First-principles data

Ca2AgF6 (space group P-1); r²SCAN and HSE06; vibrational frequency with the highest IR intensity 331 1/cm; intensity of the strongest IR band 547 km/mol; total infrared absorption intensity 2364 km/mol; maximum polar LO phonon wavenumber 495 1/cm
orthorhombic FeSeS (space group Pmn21, No. 31); DFT (r2SCAN); vibrational frequency with the highest IR intensity 405 1/cm; intensity of the strongest IR band 263 km/mol; total infrared absorption intensity 1289 km/mol; maximum polar LO phonon wavenumber 434 1/cm